Q: What does a calculation of effective masses (r2SCAN on HSE06's structure, without spin-orbit coupling) give for burnt lime (CaO)?
A: The mean hole mass is 1.42 mₑ, the density-of-states mass of the electrons is 1.34 mₑ, the electron mass in the lightest direction is 0.57 mₑ, the electron mass in the heaviest direction is 0.57 mₑ, the electrons' distance to the next band at their edge is 4.61 eV and the density-of-states mass of the holes is 3.45 mₑ.
As measured, CaO (phase not stated) has an electron mass of 0.68 m_e (700 to 800 K, polaron, Hall mobility).

Task: estimate the r2SCAN+rVV10, averaged at 300 K result for RbAu3S2 in #164.
Answer: mean hole mass 0.51 mₑ

Q: What does r2SCAN, averaged at 300 K give for Cd5Te4I2 in #115?
A: The mean hole mass is 0.83 mₑ.

Q: What does r2SCAN+rVV10, averaged at 300 K give for emplectite BiCuS2?
A: The mean hole mass is 2.29 mₑ.

Task: estimate the a calculation of effective masses (r2SCAN on HSE06's structure, without spin-orbit coupling) result for Li2SrTa2O7 in I4/mmm.
Answer: mean hole mass 2.74 mₑ, density-of-states mass of the electrons 1.19 mₑ, electron mass in the lightest direction 0.31 mₑ, electrons' distance to the next band at their edge 0.12 eV, density-of-states mass of the holes 3.83 mₑ and hole mass in the lightest direction 2.30 mₑ

Q: What does r2SCAN, averaged at 300 K give for LiPSe2 in Cc?
A: The mean hole mass is 0.82 mₑ.

Task: estimate the r2SCAN+U+rVV10, averaged at 300 K result for chromium oxide bromide (CrOBr) in #59.
Answer: mean hole mass 1.07 mₑ

Task: estimate the r2SCAN, averaged at 300 K result for ZrSn(BO3)2 in #148.
Answer: mean hole mass 1.70 mₑ

Q: What does r2SCAN+rVV10, averaged at 300 K give for InAlSe3 in #36?
A: The mean hole mass is 1.06 mₑ.

Q: What does a calculation of effective masses (r2SCAN on HSE06's structure, without spin-orbit coupling) give for aluminum orthoarsenate (AlAsO4) in #109?
A: The mean hole mass is 1.44 mₑ, the density-of-states mass of the electrons is 0.36 mₑ, the electron mass in the lightest direction is 0.33 mₑ, the electron mass in the heaviest direction is 0.38 mₑ, the electrons' distance to the next band at their edge is 2.96 eV and the density-of-states mass of the holes is 1.43 mₑ.

Q: What does r2SCAN+rVV10, without spin-orbit coupling, averaged at 300 K give for MgAl2Te4 in R-3m?
A: The mean hole mass is 1.72 mₑ.

Q: What does r2SCAN, averaged at 300 K give for Tl2ZnGeO4 in #82?
A: The mean hole mass is 1.96 mₑ.

Q: What does r2SCAN+rVV10, averaged at 300 K give for Ag2ZnTeI2 in P63mc?
A: The mean hole mass is 1.02 mₑ.

Q: What does r2SCAN, averaged at 300 K give for SrInGaP2 in P63mc?
A: The mean hole mass is 0.19 mₑ.

Q: What does r2SCAN+rVV10, averaged at 300 K give for CdCl2-type manganous chloride?
A: The mean hole mass is 2.75 mₑ.

Q: What does r2SCAN, averaged at 300 K give for MgCdO2 in Pna21?
A: The mean hole mass is 6.49 mₑ.